Calculated properties

Within r2SCAN+rVV10, ordered Rb0.5Na1.5AgAs (space group Pm, monoclinic) is found to have a volume of 25.2 Å³/atom.

AgCu3Co4O12 (space group Im-3, cubic) was studied in r2SCAN+U, where its electron occupation of the 2p subshell per oxygen atom equals 4.9 and its EF-referenced center of mass of the occupied O 2p partial DOS equals -3.77 eV.

Cs2Mo3O9(TeO3) (space group P63, hexagonal) was studied in r²SCAN, where its energy of the nonpolar reference structure relative to the polar phase equals 87.0 meV/atom.

Within PET-MAD-S 1.6 (machine-learned potential), HfWCS (space group P-6m2) is found to have a Voigt–Reuss–Hill shear modulus of 83.38 GPa, a VRH-averaged elastic modulus E of 215.2 GPa, a C11 of 270.7 GPa, a C12 of 140.0 GPa, a C13 of 114.0 GPa and a C33 of 267.2 GPa.

Within r2SCAN+rVV10, I4/mmm Ba4Sb2O(101) on Cmc21 Si2N2O(100), fit 2 is found to have a d_min (film–substrate) of 1.61 Å.

Within PBEsol, NbAuGa (space group P-6m2, hexagonal) (on the lattice of ZrAuGa) is found to have a N(E) within ~0.4 eV of EF of 0.760 states/eV per atom, a Voigt–Reuss–Hill shear modulus of 48.90 GPa, a VRH-averaged elastic modulus E of 127.5 GPa, a C11 of 216.5 GPa, a C12 of 123.2 GPa and a C13 of 70.90 GPa.

BAs(110) covered by Os was studied in r2SCAN with HSE06 band edges (remark: this method failed a lab check: a barrier's change between two contacts on one III–V crystal; this method failed a lab check: a barrier's change between two nitrides or other such compounds on Si or Ge), where its n-type Schottky barrier equals 1.22 eV and its p-type Schottky barrier equals 0.54 eV.

BaMg3Ga2 (space group Immm) was studied in r²SCAN, where its barium 5d density of states at the Fermi energy per eV per barium atom equals 0.36, its gallium 4s density of states at the Fermi energy per eV per gallium atom equals 0.016 and its gallium 4p density of states at the Fermi energy per eV per gallium atom equals 0.70.

Within r2SCAN+rVV10, C30H24CdN4O8 (space group P-1, triclinic) is found to have an elastic constant C45 of -9.6 GPa, an elastic constant C46 of -5.2 GPa and an elastic constant C56 of -1.3 GPa.

Ti5TaRu6 (space group Immm, orthorhombic) was studied in r²SCAN, where its elastic constant C44 equals 98.0 GPa, its elastic constant C55 equals 164 GPa and its elastic constant C66 equals 97.6 GPa.

vulcanite CuTe (space group Pmmn) was studied in r2SCAN+rVV10, where its ⟨q_Bader⟩(Cu) equals 0.16 e and its ⟨q_Bader⟩(Te) equals -0.16 e.

Within PBEsol, Mg2MoO5 (space group Cmcm, orthorhombic) (remark: without LO-TO splitting) is found to have a maximum zone-center phonon frequency (no LO-TO splitting) of 842 1/cm.

Within r²SCAN, TiO2-II (space group Pbcn, orthorhombic) (at 600 K) is found to have a κL along a in a single 100 nm grain of 3.7 W/m-K, a κL ∥ b (within one 100 nm grain) of 2.7 W/m-K and a lattice thermal conductivity along the c axis within a single 100 nm grain of 4.4 W/m-K.

Within r2SCAN + SOC, NbV2Fe3 (space group P4/mmm, tetragonal) is found to have a spin magnetisation of 0.44 T.

C7H6Cl3NO (space group P212121) was studied in r2SCAN+rVV10, where its distance to the convex hull equals 325 meV/atom, its atomisation energy per atom equals 4.59 eV/atom and its mass per unit volume equals 1.71 g/cm3.

Within HSE06, C16H20N2 (space group P21/c, monoclinic) is found to have a calculated band gap of 3.77 eV.